InRu2Sc (space group Cm, #8) / DFT-HSE06 / calculated bandgap: 0.00 eV
CoGe2F6 (space group C2/c) / r2SCAN+U / magnitude of e²qQ/h at the Ge site: 88.6 MHz / highest-frequency Ge NQR line: 14.3 MHz
laurionite-type HIOPb, vacant O site (Va_O), in equilibrium with the competing phases the host would decompose into / r2SCAN with HSE06 band edges / energy of formation for net charge +2 with the electron chemical potential at the VBM: -1.05 eV / energy of formation for net charge 0 with the electron chemical potential at the VBM: 1.49 eV / energy of formation for net charge -1 with the electron chemical potential at the VBM: 4.96 eV / energy of formation for net charge -2 with the electron chemical potential at the VBM: 8.21 eV
Fr2NaLaBr6 (space group Fm-3m) / r2SCAN+rVV10 / splitting of the top two valence bands: 0.00 eV